Calculated properties

compound	space group	case	method	remark	result
Ti3Pt4Bi2Sb2	I-42m	at 600 K	r2SCAN	-	lattice thermal conductivity (a) 4.7 W/(m K); lattice thermal conductivity (b) 4.7 W/(m K); lattice thermal conductivity (c) 4.4 W/(m K)
Zr4Ge2CN	P-3m1	-	r2SCAN	-	electrons per atom (filled shells, Zr 4d) 2.9; band centre from the Fermi level (filled shells, Zr 4d) -2.97 eV; electrons per atom (filled shells, Ge 4s) 1.5; band centre from the Fermi level (filled shells, Ge 4s) -8.75 eV; electrons per atom (filled shells, Ge 4p) 2.8; band centre from the Fermi level (filled shells, Ge 4p) -2.86 eV
cesium samarium copper sulfide CsSm2CuS4	Cmcm, No. 63	-	r²SCAN+rVV10	-	formation energy -1.9 eV per atom
rubidium lanthanum protactinium sulfide Rb3La3PaS8	R-3m, No. 166	-	r²SCAN+rVV10	-	theoretical band gap 0.6 eV
Hf-Mo-Cr compound HfMoCr4	F-43m, No. 216	Hf-site Ta (TaHf), 1 out of 4	r²SCAN+SOC	-	density of states within about 0.4 eV of the Fermi level 1.044 states/eV per atom
I4/mmm Ba2HfS4(001) on P42/mnm SnO2(100)	-	-	r²SCAN+rVV10 with HSE06 band edges	-	valence offset (film less substrate) 1.79 eV; conduction offset (film less substrate) 0.559 eV
CaPtRhO6	P-31c	-	r2SCAN	-	shear modulus 47.0 GPa; Young's modulus 123 GPa; Poisson ratio 0.31; density 6.27 g/cm³; hydrostatic bulk modulus 96.5 GPa; universal anisotropy index 0.74
Co-Ir compound CoIr8	I4/mmm, No. 139	-	r2SCAN	-	sizes of spin moments (with spin-orbit coupling, Co) 1.88 μB
Re-Be compound ReBe3	Pm-3m, No. 221	(211) face	PBEsol	-	surface energy 2.6 J/m²
ordered Na1.5Li0.5CeS3	C2/m, No. 12	-	r²SCAN with spin–orbit coupling	-	valence spin splitting 0.00 meV; valence spin splitting coefficient α 0.00 eV Å; conduction spin splitting 0.00 meV; conduction spin splitting coefficient α 0.00 eV Å
NiGeAsO6	P-31c	-	r²SCAN+U	-	bulk modulus 176 GPa
Cd1 Cs1 Cu1 S1 Se1	C2/m, No. 12	-	vdW-DF2	doubtful: the cell and its end members may not have kept one structure	energy of mixing from CsCuCdSe2 and CsCuCdS2 in the Cmme structure 2.892 meV/atom
Pt-Ga-Sn compound Pt12Ga3Sn	P4/mmm, No. 123	-	r2SCAN	-	field gradient Vzz (Sn) 3.11 ×10²¹ V/m²; field gradient's asymmetry (Sn) 0.00
LaB2O4Cl	P-1	-	r²SCAN+U ΔSCF, scaled to measurement	-	estimated energy of Ce³⁺'s lowest 4f-5d absorption 4.44 eV
scandium sulfide Sc2S	P4/nmm, No. 129	-	HSE06	doubtful: it includes the strain energy of another functional's geometry	formation energy -1.4 eV per atom
cadmium zinc tin oxide CdZn3SnO6	R3m, No. 160	-	evGW0@r²SCAN	-	theoretical smallest direct gap 1.281 eV
aluminum tungsten oxide AlWO4	C2/m, No. 12	O-site N (NO), lattice site 4i, frac. coords [0.39, 0, 0.22]	r²SCAN with HSE06 band edges	-	transition level above valence band (+1/0) 1.34 eV; transition level below conduction band (+1/0) 1.00 eV; transition level above valence band (0/-1) 1.51 eV; transition level below conduction band (0/-1) 0.83 eV
Zr-Ru-Ir compound Zr6RuIr	I4/mmm, No. 139	-	r2SCAN	-	states at the Fermi level 0.79 per eV per atom
As1 Sc2 Se1	P6_3/mmc, No. 194	-	r2SCAN	-	resistivity rise at 300 K 0.38 % per K; resistivity at 77 K 3.0 μΩ cm; resistivity of 8nm wire along best of three axes at 300 K 32 μΩ cm; current weighted mean free path at 300 K 6.7 nm; Drude lifetime at 300 K 14 fs; electronic thermal conductivity by Wiedemann Franz at 300 K 28 W/(m K)
LaBrClI	Pm	+1.12% shear strain between [100] and [010]	r2SCAN	-	lowest optical phonon at the zone centre (negative if imaginary) 60.07 cm⁻¹
As2 Ba5 O2	Ima2, No. 46	-	HSE06 with spin–orbit coupling	-	undoped conductivity over relaxation time (900 K) 0.00018 ×10¹⁸ per Ω m s
B1 Mn1 O4 Sr1	Pnma, No. 62	temperature: 600 K	r²SCAN+U	-	frequency below which heat is carried (50%) 64 cm-1; frequency below which heat is carried (90%) 454 cm-1
O6 Pt1 Se1 Sr1	P312, No. 149	-	PBEsol	-	lowest optical phonon at the zone centre (negative if imaginary) 122.9 cm⁻¹; mean electronic relative permittivity 4.794; long-wavelength refractive index (mean over directions) 2.190; birefringence (extraordinary less ordinary index) -0.524
manganese zinc hydride MnZn2H5	Imm2, No. 44	-	r²SCAN shifted to the HSE06 gap	-	refractive index at long wavelengths 2.36; electronic permittivity 5.58; refractive index at 589 nm 2.45; birefringence at long wavelengths 0.017; birefringence at 589 nm 0.026; onset of direct absorption at 1 per μm 2.93 eV
ScPd6Au	P4/mmm	-	r2SCAN	metallic, and in good metals electrons carry most of the heat	bulk over shear modulus 3.29; longitudinal sound speed 4.49 km/s; transverse sound speed 2.09 km/s; mean sound speed 2.35 km/s; Debye temperature 280 K; minimum lattice thermal conductivity 0.77 W/(m K)
O12 Pb2 Si3 Te2	P2_13, No. 198	-	r2SCAN	-	magnetic moment 0.0 μB per atom
YBi2O4Se	P4/mmm	-	r2SCAN	-	resistivity times mean free path along worst axis 805 ×10⁻¹⁶ Ω m²
Co2CrGa	P4/mmm	-	r2SCAN	-	interband ε2 (0.5 eV) 26; interband ε2 (0.75 eV) 30; interband ε2 (1 eV) 29; interband ε2 (1.25 eV) 22; interband ε2 (1.5 eV) 25; interband ε2 (2 eV) 26
Ag5Ga2Sn2	P-1	-	r2SCAN	-	resistivity times mean free path along worst axis 22.6 ×10⁻¹⁶ Ω m²
Au1 Br3 Cs6 I2	C2/m, No. 12	-	r²SCAN+rVV10	-	electron mass (along c) 0.52 m_e; electron mass (along b) 0.57 m_e; electron mass (normal to the bc plane) 23 m_e
As1 F6 Pb1 Tl1	P3, No. 143	-	r²SCAN+rVV10	-	exfoliation energy without relaxing the layer 104.2 meV/Å²; layer spacing in the crystal 3.90 Å; shortest contact between layers 2.47 Å
strontium iron chromium oxide SrFeCr2O8	C2/m, No. 12	-	r²SCAN+U	-	theoretical band gap 0.9 eV